Simulation summary

With HSE06, we obtain for the (O(i) + S(O)) complex in baddeleyite-type HfO2 a net spin moment (charge -2) of 0 μB.
Calculations on the (H(i) + N(O)) complex in A-La2O3 with HSE06 (remark: N_O–H_i(+5) may not be converged) yield a net spin moment (charge +5) of 1 μB.
Calculations on the (Y(Al) + Hf(Al)) complex in AlN with HSE06 yield a net spin moment (charge +1) of 0 μB, a net spin moment (charge 0) of 1 μB and a net spin moment (charge -1) of 2 μB.
With HSE06, we obtain for the (C(i) + Sb(Si)) complex in Si a net spin moment (charge +2) of 1 μB, a net spin moment (charge +1) of 0 μB, a net spin moment (charge 0) of 1 μB and a net spin moment (charge -1) of 0 μB.
Calculations on the (C(Ga) + As(N)) complex in GaN with HSE06 (remark: As_N–C_Ga(+5) may not be converged; As_N–C_Ga can rearrange into a lower defect) yield a net spin moment (charge +5) of 0 μB.
Calculations on the (V(Zr) + Ti(Zr)) complex in monoclinic ZrO2 in P2_1/c with HSE06 (remark: the host may rearrange around Ti_Zr–v_Zr(-2); Ti_Zr–v_Zr can rearrange into a lower defect) yield a net spin moment (charge -2) of 0 μB.